Cu4RhPtMg2 (I4/mmm, no. 139)
functional: SevenNet-l3i5 (machine-learned potential)
conventional cell volume: 223.8 Å³
number of atoms in the cell: 16
volume per atom: 13.99 Å³

CO2 (P42/mnm)
functional: DFT-LDA
conventional cell volume: 68.21 Å³
number of atoms in the cell: 6
volume per atom: 11.37 Å³

Pb2SeTe (Imma)
functional: GFN1-xTB (tight binding)
conventional cell volume: 900.7 Å³
number of atoms in the cell: 32

Ba5Ge2N6 (P212121, no. 19)
functional: r2SCAN meta-GGA
conventional cell volume: 1032 Å³
number of atoms in the cell: 52
volume per atom: 19.85 Å³

HgCd2MgS2Se2 (Pm, no. 6)
functional: BLYP
conventional cell volume: 231.1 Å³
number of atoms in the cell: 8
volume per atom: 28.89 Å³

Y2AuC2 (I4/mmm)
functional: r2SCAN meta-GGA
conventional cell volume: 169.9 Å³
number of atoms in the cell: 10
volume per atom: 16.99 Å³

Pb2MgUO6 (P21/c)
functional: r2SCAN meta-GGA
conventional cell volume (Z = 2): 282.4 Å³
volume per atom: 14.12 Å³

Be7HgTe8 (C2, no. 5)
functional: r2SCAN meta-GGA
conventional cell volume (64 atoms): 1534 Å³

CdAlSiAs3 (P21)
functional: r2SCAN meta-GGA
conventional cell volume: 283.6 Å³
number of formula units Z: 2

Rb3CsI2Br2 (I4/mmm, no. 139)
functional: vdW-DF
conventional cell volume: 779.7 Å³
number of formula units Z: 2

RuCuAl4 (P4/mmm)
functional: DFT (PBEsol)
conventional cell volume: 98.28 Å³
number of formula units Z: 1
volume per atom: 16.38 Å³

PdSrH3 (Pm-3m, no. 221)
functional: HSE06 hybrid DFT
conventional cell volume (Z = 1): 55.95 Å³
volume per atom: 11.19 Å³

Ti2Sc4Na3O8 (R-3m, no. 166)
functional: r2SCAN meta-GGA
conventional cell volume (hexagonal axes): 594.1 Å³
number of atoms in the cell: 51

ScLuAs2 (R-3m, no. 166)
functional: r2SCAN meta-GGA
conventional cell volume (hexagonal axes, Z = 3): 260.0 Å³

V3TiC3 (R3m, no. 160)
functional: DFT (PBEsol)
conventional cell volume (hexagonal axes, Z = 3): 209.8 Å³

Ni5(TeO3)4Cl2 (C2/c)
functional: r²SCAN+U+rVV10
conventional cell volume (92 atoms): 1342 Å³
volume per atom: 14.59 Å³

FeVSbO6 (P42nm)
functional: r²SCANh
conventional cell volume: 189.0 Å³
number of formula units Z: 2

ZrLaN2I (Cmcm, no. 63)
functional: r²SCAN+rVV10
conventional cell volume (20 atoms): 444.0 Å³

CaCu2SiTe4 (I-42m, no. 121)
functional: DFT-LDA
conventional cell volume (16 atoms): 448.1 Å³

Ga2MgP2 (P63/mmc, no. 194)
functional: PET-OMAD-S (machine-learned potential)
conventional cell volume (10 atoms): 190.2 Å³

Pb7Tl2Na2Cs4 (C2, no. 5)
functional: r2SCAN meta-GGA
conventional cell volume: 1419 Å³
number of atoms in the cell: 30
volume per atom: 47.29 Å³

ZnGeP2 (P-4m2, no. 115)
functional: r2SCAN meta-GGA
conventional cell volume: 79.40 Å³
number of formula units Z: 1
volume per atom: 19.85 Å³

SrSbAsO6 (P312)
functional: PET-OMAD-S+D3(BJ) (machine-learned potential)
conventional cell volume (Z = 1): 120.0 Å³
volume per atom: 13.34 Å³

ZnAu2AgMg (P21/m, no. 11)
functional: r2SCAN meta-GGA
conventional cell volume (Z = 2): 167.6 Å³

rhombohedral Bi (R-3m)
functional: MACE-MPA-0 (machine-learned potential)
conventional cell volume (hexagonal axes): 221.8 Å³
number of atoms in the cell: 6

Ca3AuIn2 (P4/mmm)
functional: r²SCAN+D3(BJ)-ATM
conventional cell volume (Z = 1): 156.6 Å³

CdN6 (C2, no. 5)
functional: DFT-LDA
conventional cell volume (28 atoms): 363.5 Å³

Pd2LiSb (Fm-3m, no. 225)
functional: WC
conventional cell volume: 253.2 Å³
number of atoms in the cell: 16

Al4Hg3InZn4 (I4mm, no. 107)
functional: r²SCAN+D3(BJ)
conventional cell volume: 440.6 Å³
number of formula units Z: 2

Ir2Te5 (P-1, no. 2)
functional: r²SCAN+rVV10
conventional cell volume (28 atoms): 681.5 Å³

SnY2N (P63/mmc, no. 194)
functional: PET-OMat-S (machine-learned potential)
conventional cell volume (8 atoms): 167.0 Å³

chalcopyrite GaCuSe2
functional: r²SCAN+D3(BJ)-ATM
conventional cell volume (16 atoms): 344.8 Å³
volume per atom: 21.55 Å³